| crystal | space group | case | theory | remark | result |
|---|---|---|---|---|---|
| YCdIO6 | P-31c | - | DFT-HSE06 | - | calculated minimum direct energy gap 3.56 eV; calculated electronic band gap Eg with SOC included 3.41 eV; calculated minimum direct band gap with spin-orbit coupling 3.56 eV |
| CaAl2Si2 | P63/mmc, #194 | - | DFT-r2SCAN | - | electric field gradient Vzz at Ca -1.05 ×10²¹ V/m²; quadrupole asymmetry parameter for calcium 0.00; absolute value of eQV_zz/h at the calcium nucleus 1.04 MHz; highest pure quadrupole resonance frequency of calcium 0.223 MHz; electric field gradient Vzz at Al 0.20 ×10²¹ V/m²; quadrupole asymmetry parameter for aluminum 0.00 |
| Eu3GdAl8 | R3m, #160 | - | DFT-r2SCAN | - | calculated electronic band gap 0.0 eV |
| AuOCl | R-3, #148 | P-for-O substitution (P_O), 1 in 12 | N12 | - | calculated largest energy gap near the Fermi level 0.372 eV; calculated occupied-unoccupied gap 0.372 eV |
| Zr5Ge2Te | I4/mcm, #140 | - | DFT-r2SCAN | metallic, and in good metals electrons carry most of the heat | bulk/shear modulus ratio 1.60; compressional wave velocity 5.64 km s⁻¹; transverse acoustic velocity 3.29 km s⁻¹; Debye velocity 3.65 km s⁻¹; ΘD 397 K; lower limit of lattice thermal conductivity 0.91 W/m·K |
| Ta2VGa2 | P4/mbm | - | DFT-r2SCAN | - | electronic density of states N(EF) with SO coupling 0.39 per eV per atom |
| amorphous Ti92Hf8 oxide | - | - | r²SCAN with HSE06's shift | a learned potential made the glass | calculated E_Tauc 3.977 eV; n(633 nm) 2.399 |
| B33 ZrNi | Cmcm | (111) surface, no spin | DFT-r2SCAN | - | electron work function 3.9 eV |
| 3R-CuFeO2 | - | - | r²SCAN+U | - | calculated minimum direct energy gap 1.04 eV |
| Ni7InGe2 | I4/mmm, #139 | - | DFT-r2SCAN | - | Im ε_inter at ħω = 3 eV 10; Im ε_inter at ħω = 5 eV 6.2 |
| KYb2F7 | Cmmm, #65 | - | DFT-r2SCAN | - | magnitude of ms(Yb) with SOC 0.89 μ_B; net spin magnetic moment including spin–orbit interaction 1.84 μB per formula unit |
| Mg2NbN3 | C2/c, #15 | at 600 K | DFT-r2SCAN | - | median mean free path (MFP) of heat-conducting phonons 42 nm; median group velocity vg of the heat carriers 4.3 km s⁻¹; median phonon lifetime (heat-carrying modes) 8.9 ps |
| RbTlFe2Br8 | P-1, #2 | - | r²SCAN+U+rVV10 | - | net magnetic moment μ 0.0 μB per atom |
| ZrOs | R-3m, #166 | - | PET-OMAD-S (machine-learned potential) | - | Poisson's ratio (Voigt–Reuss–Hill average) 0.302; longitudinal sound velocity vl (polycrystalline) 4.921 km s⁻¹; transverse wave speed cT in a polycrystalline solid 2.619 km s⁻¹; Debye temperature ΘD from the average sound velocity 338.0 K |
| CaCd2Sb2 | P-3m1, #164 | - | r²SCAN + SOC | The undoped crystal's own electrons and holes change the coefficient by 10 μV/K or more up to 10¹⁸ per cm³ at 600 K and up to 10¹⁹ at 900 K, and the second set's often at heavier doping and lower temperature too. Those values, of which some even have their sign reversed, hang on the gap, and on giving electrons and holes the same relaxation time. r2SCAN usually makes a gap too narrow. HSE06 gives these bands a gap of 0.56 eV | intrinsic Seebeck coefficient at 300 K -157 uV/K; intrinsic Seebeck coefficient at 600 K -159 uV/K; intrinsic Seebeck coefficient at 900 K -132 uV/K |
| Ca3Ir4Al7 | C2/m, #12 | - | DFT-r2SCAN | - | second-order elastic constant C46 1.6 GPa |